Simulation summary

Task: estimate the DFT (r2SCAN) result for Ba₃Ni₂Sn₇ (Cmmm, orthorhombic).
Answer: mean net atomic charge of Ba from Bader analysis 1.17 e, mean net atomic charge of Ni from Bader analysis -0.49 e and mean net atomic charge of Sn from Bader analysis -0.36 e

Task: estimate the DFT (r2SCAN) result for LaScRuO₆ (P312, trigonal).
Answer: mean net atomic charge of La from Bader analysis 2.28 e, mean net atomic charge of Sc from Bader analysis 2.09 e, mean net atomic charge of Ru from Bader analysis 2.27 e and mean net atomic charge of O from Bader analysis -1.11 e

Task: estimate the DFT (r2SCAN) result for TaCo₂Rh (P4/mmm, tetragonal).
Answer: mean net atomic charge of Ta from Bader analysis 1.37 e, mean net atomic charge of Co from Bader analysis -0.23 e and mean net atomic charge of Rh from Bader analysis -0.92 e

Q: What does DFT (r2SCAN) give for WIr₂Pt₄ (C2/m, monoclinic)?
A: The mean net atomic charge of W from Bader analysis is 1.41 e, the mean net atomic charge of Ir from Bader analysis is -0.22 e and the mean net atomic charge of Pt from Bader analysis is -0.24 e.

Task: estimate the DFT (r2SCAN) result for Cu2ZnO4 (I41/a).
Answer: mean net atomic charge of Cu from Bader analysis 1.24 e, mean net atomic charge of Zn from Bader analysis 1.42 e and mean net atomic charge of O from Bader analysis -0.98 e

Q: What does r2SCAN+U+rVV10 give for Li₂Fe₂Br₇ (Pc, monoclinic)?
A: The mean net atomic charge of Li from Bader analysis is 0.91 e, the mean net atomic charge of Fe from Bader analysis is 1.32 e and the mean net atomic charge of Br from Bader analysis is -0.64 e.

Task: estimate the r2SCAN+rVV10 result for Ag2CuAsSe4 (I-4).
Answer: mean net atomic charge of Ag from Bader analysis 0.34 e, mean net atomic charge of Cu from Bader analysis 0.44 e, mean net atomic charge of As from Bader analysis 0.62 e and mean net atomic charge of Se from Bader analysis -0.43 e

Q: What does DFT (r2SCAN) give for Cu₅In (P4/mmm, tetragonal)?
A: The mean net atomic charge of Cu from Bader analysis is -0.05 e and the mean net atomic charge of In from Bader analysis is 0.25 e.

Q: What does DFT (r2SCAN) give for AgInTeS₄ (Imma, orthorhombic)?
A: The mean net atomic charge of Ag from Bader analysis is 0.48 e, the mean net atomic charge of In from Bader analysis is 1.45 e, the mean net atomic charge of Te from Bader analysis is 1.26 e and the mean net atomic charge of S from Bader analysis is -0.80 e.

Q: What does DFT (r2SCAN) give for Sr6Si2O (P21/c)?
A: The mean net atomic charge of Sr from Bader analysis is 1.25 e, the mean net atomic charge of Si from Bader analysis is -2.53 e and the mean net atomic charge of O from Bader analysis is -1.57 e.

Q: What does r2SCAN+rVV10 give for RbNaHg₂I₆ (R3, rhombohedral)?
A: The mean net atomic charge of Rb from Bader analysis is 0.83 e, the mean net atomic charge of Na from Bader analysis is 0.87 e, the mean net atomic charge of Hg from Bader analysis is 0.45 e and the mean net atomic charge of I from Bader analysis is -0.43 e.

Q: What does DFT (r2SCAN) give for CaMg9Rh2 (I41/amd)?
A: The mean net atomic charge of Ca from Bader analysis is 1.37 e, the mean net atomic charge of Mg from Bader analysis is 0.99 e and the mean net atomic charge of Rh from Bader analysis is -5.14 e.

Q: What does DFT (r2SCAN) give for Mg6PdCd2 (P-62m)?
A: The mean net atomic charge of Mg from Bader analysis is 1.40 e, the mean net atomic charge of Pd from Bader analysis is -3.68 e and the mean net atomic charge of Cd from Bader analysis is -2.37 e.

Task: estimate the DFT (r2SCAN) result for La₂ScCu (P4mm, tetragonal).
Answer: mean net atomic charge of La from Bader analysis 0.28 e, mean net atomic charge of Sc from Bader analysis 1.05 e and mean net atomic charge of Cu from Bader analysis -1.62 e

Task: estimate the DFT (r2SCAN) result for Sr₃BiO₆ (R-3, rhombohedral).
Answer: mean net atomic charge of Sr from Bader analysis 1.62 e, mean net atomic charge of Bi from Bader analysis 2.58 e and mean net atomic charge of O from Bader analysis -1.24 e

Task: estimate the DFT (r2SCAN) result for Ag₅InSn₂ (I4/mmm, tetragonal).
Answer: mean net atomic charge of Ag from Bader analysis -0.11 e, mean net atomic charge of In from Bader analysis 0.31 e and mean net atomic charge of Sn from Bader analysis 0.11 e

Q: What does r2SCAN+U give for Sr₆YCr(BO₃)₆ (R-3, rhombohedral)?
A: The mean net atomic charge of Sr from Bader analysis is 1.66 e, the mean net atomic charge of Y from Bader analysis is 2.29 e, the mean net atomic charge of Cr from Bader analysis is 1.92 e, the mean net atomic charge of B from Bader analysis is 2.39 e and the mean net atomic charge of O from Bader analysis is -1.58 e.

Task: estimate the r2SCAN+U result for Cs₃WF₆ (P4/mnc, tetragonal).
Answer: mean net atomic charge of Cs from Bader analysis 0.92 e, mean net atomic charge of W from Bader analysis 2.19 e and mean net atomic charge of F from Bader analysis -0.83 e

Q: What does DFT (r2SCAN) give for TlGd(SeO₄)₂ (P-3m1, trigonal)?
A: The mean net atomic charge of Tl from Bader analysis is 0.87 e, the mean net atomic charge of Gd from Bader analysis is 2.32 e, the mean net atomic charge of Se from Bader analysis is 3.04 e and the mean net atomic charge of O from Bader analysis is -1.16 e.

Q: What does DFT (r2SCAN) give for Y₄N₂SeS₂ (C2/m, monoclinic)?
A: The mean net atomic charge of Y from Bader analysis is 2.00 e, the mean net atomic charge of N from Bader analysis is -1.85 e, the mean net atomic charge of Se from Bader analysis is -1.39 e and the mean net atomic charge of S from Bader analysis is -1.45 e.

Q: What does r2SCAN+rVV10 give for TlBiSnCl6 (P42nm)?
A: The mean net atomic charge of Tl from Bader analysis is 0.77 e, the mean net atomic charge of Bi from Bader analysis is 1.76 e, the mean net atomic charge of Sn from Bader analysis is 1.39 e and the mean net atomic charge of Cl from Bader analysis is -0.65 e.

Q: What does DFT (r2SCAN) give for MgMn3C (P4mm)?
A: The mean net atomic charge of Mg from Bader analysis is 1.50 e, the mean net atomic charge of Mn from Bader analysis is 0.11 e and the mean net atomic charge of C from Bader analysis is -1.83 e.

Q: What does DFT (r2SCAN) give for Zr3Ru5Si2 (P4/mbm)?
A: The mean net atomic charge of Zr from Bader analysis is 1.69 e, the mean net atomic charge of Ru from Bader analysis is -1.27 e and the mean net atomic charge of Si from Bader analysis is 0.63 e.

Task: estimate the DFT (r2SCAN) result for Na₆IF₁₂ (R-3, rhombohedral).
Answer: mean net atomic charge of Na from Bader analysis 0.90 e, mean net atomic charge of I from Bader analysis 3.42 e and mean net atomic charge of F from Bader analysis -0.73 e

Task: estimate the DFT (r2SCAN) result for Sc4CuAg (F-43m).
Answer: mean net atomic charge of Sc from Bader analysis 1.24 e, mean net atomic charge of Cu from Bader analysis -2.42 e and mean net atomic charge of Ag from Bader analysis -1.88 e

Task: estimate the DFT (r2SCAN) result for Ni₂RuInC (P4/mmm, tetragonal).
Answer: mean net atomic charge of Ni from Bader analysis 0.20 e, mean net atomic charge of Ru from Bader analysis 0.02 e, mean net atomic charge of In from Bader analysis 0.62 e and mean net atomic charge of C from Bader analysis -1.04 e

Q: What does DFT (r2SCAN) give for HfTi₂ (Cmcm, orthorhombic)?
A: The mean net atomic charge of Hf from Bader analysis is -0.44 e and the mean net atomic charge of Ti from Bader analysis is 0.22 e.

Q: What does r2SCAN+rVV10 give for P4S6 (P21/m)?
A: The mean net atomic charge of P from Bader analysis is 1.01 e and the mean net atomic charge of S from Bader analysis is -0.68 e.

Task: estimate the DFT (r2SCAN) result for CaLaPuN₃ (P2₁/m, monoclinic).
Answer: mean net atomic charge of Ca from Bader analysis 1.46 e, mean net atomic charge of La from Bader analysis 1.77 e, mean net atomic charge of Pu from Bader analysis 1.98 e and mean net atomic charge of N from Bader analysis -1.74 e

Q: What does DFT (r2SCAN) give for AgHg2PO4 (Pbam)?
A: The mean net atomic charge of Ag from Bader analysis is 0.52 e, the mean net atomic charge of Hg from Bader analysis is 0.71 e, the mean net atomic charge of P from Bader analysis is 3.86 e and the mean net atomic charge of O from Bader analysis is -1.45 e.

Task: estimate the DFT (r2SCAN) result for Sr₂Pd₄Ga₃Sn (P-4m2, tetragonal).
Answer: mean net atomic charge of Sr from Bader analysis 1.42 e, mean net atomic charge of Pd from Bader analysis -0.90 e, mean net atomic charge of Ga from Bader analysis 0.19 e and mean net atomic charge of Sn from Bader analysis 0.18 e

Task: estimate the DFT (r2SCAN) result for La3Rh8In (R3m).
Answer: mean net atomic charge of La from Bader analysis 1.40 e, mean net atomic charge of Rh from Bader analysis -0.58 e and mean net atomic charge of In from Bader analysis 0.49 e